DFT results

r²SCAN+rVV10 predicts that C₃₀H₁₆CuN₆O₂ (P1̄) has an O NQCC (absolute value) of 7.14 MHz and a maximum oxygen nuclear quadrupole resonance (NQR) frequency of 2.09 MHz.
r²SCAN+rVV10 predicts that Nb2NiSe2S4 (C2/m) has a Nb NQCC (absolute value) of 31.8 MHz, a maximum niobium nuclear quadrupole resonance (NQR) frequency of 4.91 MHz, an electric field gradient V_zz at Se of -4.06 ×10²¹ V/m² and a η_Q(Se) of 0.81.
DFT (r2SCAN) gives Ta₂Ni (Fmmm) a Ni NQCC (absolute value) of 12.4 MHz and a maximum nickel nuclear quadrupole resonance (NQR) frequency of 6.32 MHz.
r²SCAN+rVV10 gives C₁₃H₁₂BrCl₂NO₅ (P1̄) a Br NQCC (absolute value) of 609 MHz and a maximum bromine nuclear quadrupole resonance (NQR) frequency of 305 MHz.
r²SCAN+rVV10 predicts that Ra2OBrF (P3m1) has a Br NQCC (absolute value) of 22.8 MHz, a maximum bromine nuclear quadrupole resonance (NQR) frequency of 11.4 MHz, an electric field gradient V_zz at F of -0.48 ×10²¹ V/m² and a η_Q(F) of 0.00.
r²SCAN+rVV10 predicts that Ca(SH)Br (P6₃mc) has a H NQCC (absolute value) of 0.156 MHz, a maximum hydrogen nuclear quadrupole resonance (NQR) frequency of 0.117 MHz, an electric field gradient V_zz at S of 16.4 ×10²¹ V/m², a η_Q(S) of 0.00, a S NQCC (absolute value) of 27.6 MHz and a maximum sulfur nuclear quadrupole resonance (NQR) frequency of 13.8 MHz.
DFT (r2SCAN) predicts that Cs₃Re₂OF₁₀ (I4/mmm) has an O NQCC (absolute value) of 2.64 MHz and a maximum oxygen nuclear quadrupole resonance (NQR) frequency of 0.788 MHz.
DFT (r2SCAN) predicts that VRhPdZn (P4mm) has a Zn NQCC (absolute value) of 2.46 MHz and a maximum zinc nuclear quadrupole resonance (NQR) frequency of 0.726 MHz.